{"formula": "MnFe2Ni9", "sg": "P4/mmm", "xc": "GGA-PBEsol", "total spin moment per formula unit [μB]": 14.43}
{"formula": "Ba2LaTaO6", "sg": "P21/c", "xc": "r2SCAN meta-GGA", "total spin moment per formula unit [μB]": 0.00}
{"formula": "CaB4", "sg": "P4/mbm", "xc": "GGA-PBE", "total spin moment per formula unit [μB]": 0.00}
{"formula": "Co8MnAl3Ga4", "sg": "Pm-3m", "xc": "HSE06 hybrid DFT", "remark": "another spin order may be lower", "total spin moment per formula unit [μB]": 9.84}
{"formula": "Ba2FeTaO6", "sg": "P4/mmm", "xc": "DFT-LDA", "remark": "other calculations of this phase find no net moment", "total spin moment per formula unit [μB]": 3.34}
{"formula": "C16H2O6N16Se18S2", "sg": "P-1", "xc": "HSE06+D3", "total spin moment per formula unit [μB]": 0.00}
{"formula": "Ti5Bi", "sg": "Cmmm", "xc": "r2SCAN+rVV10", "total spin moment per formula unit [μB]": 0.00}
{"formula": "FeCoPd2", "sg": "I4/mmm", "xc": "TASK", "total spin moment per formula unit [μB]": 5.98}